Computed values

We ran r²SCAN+D3(BJ)-ATM on Ruddlesden-Popper Sr2TiO4 (space group I4/mmm) and found that its volume of the unit cell (14 atoms) is 188.9 Å³.

We ran r2SCAN on Ga2AsCl (space group Pmn21, orthorhombic) and found that its volume of the unit cell (8 atoms) is 211.3 Å³.

We ran r2SCAN on AgAl5S8 (space group F-43m) and found that its volume of the unit cell is 1035 Å³ and its number of atoms in the cell is 56.

We ran PET-MAD-S 1.6 (machine-learned potential) on barium bismuth oxide (space group Pm-3m, cubic) and found that its volume of the unit cell (Z = 1) is 82.73 Å³.